First-principles data

compound  space group  system  theory  remark  result
Mn3Co3Ga2  #47  -  DFT (r2SCAN)  -  mean energy for a set of vacant lattice sites 1.28 eV
Pd2AuSb  #225  -  DFT (r2SCAN)  -  stiffness coefficient c11 155 GPa; stiffness coefficient c12 142 GPa; stiffness coefficient c44 42.4 GPa
Cd5S2SeTe2(010) surface  #8  6.5 Å thick film  DFT (LDA)  -  conduction band minimum below the vacuum level 4.22 eV
SrGa2Se4  #66  T/K = 300  r²SCAN+rVV10  -  cubic anharmonic force as a percentage of the harmonic force at classical thermal displacements 18; four-phonon share of heat-carrying phonon scattering in per cent 7; coherence contribution to lattice thermal conductivity in percent 4
ErNi3Al9  #155  -  DFT (r2SCAN)  -  average net Bader charge per Er atom 1.40 e; average net Bader charge per Ni atom -3.86 e; average net Bader charge per Al atom 1.19 e
Hf2Pt2S3Se5  #156  -1% uniaxial strain parallel to [1-100]  HSE06+D3  -  mean strain normal to the load axis 0.274 %
monoclinic ZrO2  -  Ca_Zr-Cl_O pair  hybrid DFT (HSE06)  the host may rearrange around Ca_Zr(0)  association energy for neutral defects (positive if bound) 4.21 eV
ZnGaBi  #216  -  DFT (r2SCAN)  -  ΔH_f 0.14 eV atom⁻¹
Cr4IrRhSi2  P-4m2  -  PET-OMat-S (machine-learned potential)  -  cell volume per atom 12.7 Å^3/atom
C7H14NNaO9P2  #2  -  r²SCAN+rVV10  -  electric field gradient V_zz at Na 0.81 ×10²¹ V/m²; η of the EFG at Na 0.55; modulus of the sodium nuclear quadrupole coupling e²Qq/h 2.05 MHz; highest nuclear quadrupole resonance frequency of sodium 1.07 MHz; electric field gradient V_zz at N -2.65 ×10²¹ V/m²; η of the EFG at N 0.66
Al2WTe4  P21/m  no spin  r²SCAN+rVV10  -  density 5.39 g/cm3; cohesive energy (E_coh) 4.04 eV atom⁻¹; density of states at the Fermi level 0.223 per eV per atom
KSiO2H  #63  -  DFT (r2SCAN)  doubtful  hole effective mass (harmonic mean over directions) 4.798 m0
Mg2NbN3  #15  point defect W_Nb, at the allowed chemical potentials that minimize its formation energy  r²SCAN with HSE06 band edges  further charges may be stable  ΔE_f(q = +1) with the Fermi energy at the VBM -1.28 eV
Ra2GdTaO6  #225  -  r²SCAN shifted to the HSE06 gap  -  threshold energy for direct absorption of 10 per micrometer 5.61 eV; α_dir(589 nm) 0.00 per μm; ideal solar cell efficiency for a 0.5 μm thick absorber with direct absorption only 0.0 %
CaCuSb2  #129  -  DFT (r2SCAN)  -  cell volume per atom 24.0 Å^3/atom
YScO3  #73  point defect Mg_Y, 8e Wyckoff site, (x, y, z) = (0, 0.25, 0.04)  DD-RSH-CAM  -  luminescence band width at 300 K for capture of an electron by the defect with charge 0 0.79 eV
Sc3AuO  #127  -  DFT (r2SCAN)  -  cell volume per atom 16.5 Å^3/atom
BaAgBi  #194  -  r²SCAN+rVV10  -  average net Bader charge per Ba atom 1.32 e; average net Bader charge per Ag atom -0.36 e; average net Bader charge per Bi atom -0.96 e
Mn2Co4GaGe  #166  -  DFT (r2SCAN)  -  average Bader volume of Mn 10.1 Å3; average Bader volume of Co 11.7 Å3; average Bader volume of Ga 11.6 Å3; average Bader volume of Ge 13.1 Å3
Pd5Al3  #55  T/K = 600  DFT (r2SCAN)  -  cubic anharmonic force as a percentage of the harmonic force at classical thermal displacements 27; four-phonon share of heat-carrying phonon scattering in per cent 18; coherence contribution to lattice thermal conductivity in percent 22
Ag4Cd4Ga3AlTe6Se6  #1  gap: HSE06, wavelength: 248, period: 100, width: 27, height: 150  r²SCAN with the gap of HSE06, with independent particles  -  film RI at 248 nm 2.79; film k at 248 nm 1.60
Sc2ZnGa  #123  point defect In_Ga, 1/8 substitution  hybrid DFT (HSE06)  -  density of states within about 0.4 eV of the Fermi energy 0.465 states/eV per atom
FeNbF6  Fm-3m  -1% biaxial strain in the (001) plane  PBEsol+SOC  -  net magnetic moment μ 0.38 μ_B/atom
IrN2Cl4  #2  -  r²SCAN+rVV10  -  cohesive energy with SOC 3.55 eV atom⁻¹
Pb3Cl3IBr2  #146  -  r²SCAN+rVV10  -  ΔH_f -1.26 eV atom⁻¹
schafarzikite-type ZnSb2O4  -  point defect Sn_Sb  hybrid DFT (HSE06)  -  E(+1/0) - E_VBM 0.96 eV; E_CBM - E(+1/0) 2.67 eV; E(0/-1) - E_VBM 1.32 eV; E_CBM - E(0/-1) 2.31 eV
Mg4Mn4Si3Ge  #107  -  SCAN  not the ground state; doubtful: it includes the strain energy of another functional's geometry  ΔH_f -0.25 eV atom⁻¹
LaRu2P2  #139  -  DFT (r2SCAN)  -  Drude plasma frequency 4.37 eV; root-mean-square Fermi velocity 4.89 ×10⁵ m/s; ρ_0λ product 13.7 ×10⁻¹⁶ Ω m²; smallest intraband plasma frequency 3.91 eV; maximum plasma energy ħω_p 5.18 eV; ρλ product along the best axis 9.17 ×10⁻¹⁶ Ω m²
CoNi2Si2  #139  at the lattice parameters of WNi2Si2  DFT (r2SCAN)  -  density of states within about 0.2 eV of the Fermi energy 0.424 states/eV per atom; spin polarization near E_F -9.28 %; largest single-site spin moment (m_max) 1.943 μB
RhPdSn(100) surface  #62  -  DFT (r2SCAN)  perhaps lowered by a distortion  surface energy σ 1.32 J m⁻²
La3ZnO6  Cmc21  -  DFT (r2SCAN)  -  O 2p orbital occupancy per atom 4.8; normalized first moment of the occupied O 2p projected density of states about E_F -1.43 eV
Y3Cu2Zn7  #166  -  DFT (r2SCAN)  -  N_4d(E_F) of Y in states/(eV·Y atom) 1.19; N_3d(E_F) of Cu in states/(eV·Cu atom) 0.10; N_3d(E_F) of Zn in states/(eV·Zn atom) 0.013